DFT results

Conduction-band electrons in Cu2SiTe2Se (Cmc2_1) was studied in r2SCAN with spin–orbit coupling (remark: The undoped crystal's own electrons and holes change the coefficient by 10 μV/K or more up to 10¹⁹ per cm³ at 600 K and up to 10²⁰ at 900 K, and the second set's often at heavier doping and lower temperature too. Those values hang on the gap, and on giving electrons and holes the same relaxation time. r2SCAN usually makes a gap too narrow. HSE06 gives these bands a gap of 0.94 eV), where its Seebeck coefficient at 900 K (doping 1e+18 per cm³) equals -84 μV/K, its Seebeck coefficient at 900 K (doping 1e+19 per cm³) equals -194 μV/K, its Seebeck coefficient at 900 K (doping 1e+20 per cm³) equals -270 μV/K and its Seebeck coefficient at 900 K (doping 1e+21 per cm³) equals -109 μV/K. YSc3Al4Sn4 (Cm) was studied in DFT (PBEsol), where its volume equals 21.3 Å³ per atom. Ba2HoInSe5 (Cmc2_1) was studied in r2SCAN+rVV10, where its field gradient Vzz (In) equals 10.2 ×10²¹ V/m², its field gradient's asymmetry (In) equals 0.84, its quadrupole coupling size (In) equals 190 MHz and its highest NQR line (In) equals 29.7 MHz. Within BLYP, Ba2MgBi2 (Cmc2_1) is found to have a computed band gap of 0.57 eV. SrCuAtO6 (P312) was studied in r2SCAN+U, where its quadrupole coupling size (O) equals 7.80 MHz and its highest NQR line (O) equals 2.13 MHz. Ag2TeCl6 (P-31m) was studied in r2SCAN+rVV10, where its volume equals 24.7 Å³ per atom. Conduction-band electrons in metacinnabar (mercury sulfide) was studied in r2SCAN with spin–orbit coupling (remark: The undoped crystal's own electrons and holes change the coefficient by 10 μV/K or more up to 10¹⁸ per cm³ at 300 K, up to 10¹⁹ at 600 K and up to 10¹⁹ at 900 K, and the second set's often at heavier doping and lower temperature too. Those values hang on the gap, and on giving electrons and holes the same relaxation time. r2SCAN usually makes a gap too narrow. HSE06 gives these bands a gap of 0.37 eV), where its highest power factor over relaxation time (300 K) equals 0.78 ×10¹⁰ W/(m K² s), its highest power factor over relaxation time (600 K) equals 2.2 ×10¹⁰ W/(m K² s) and its highest power factor over relaxation time (900 K) equals 4.7 ×10¹⁰ W/(m K² s). Within hybrid DFT (HSE06), beta-lithium metatitanate (C2/c) is found to have a complexity factor of the holes in HSE06 of 5.6, a hole mass in HSE06, in the lightest direction of 1.09 mₑ, a hole mass in HSE06, in the heaviest direction of 2.83 mₑ, a least vertical distance from the holes' band to the next, near its edge, in HSE06 of 0.00 eV, an assured complexity factor of the holes in HSE06 of 4.0 and an assured density-of-states mass of the holes in HSE06 of 4.23 mₑ. Within DFT (PBEsol), YErPd2As2P2 (P4mm) (1 + 1 superlattice) is found to have a volume of 18.1 Å³ per atom. Within DFT (r2SCAN), MgPt2Zn2 (P4/mbm) is found to have a volume of 15.3 Å³ per atom. Within DFT (r2SCAN), K2NaMgF6 (Fm-3m) is found to have a mean Bader basin volume (K) of 19.1 Å³, a mean Bader basin volume (Na) of 7.2 Å³, a mean Bader basin volume (Mg) of 4.2 Å³ and a mean Bader basin volume (F) of 15.5 Å³. Rb2AmCl6 (I4/m) was studied in r2SCAN+rVV10, where its sizes of spin moments (with spin-orbit coupling, Am) equals 4.81 μB.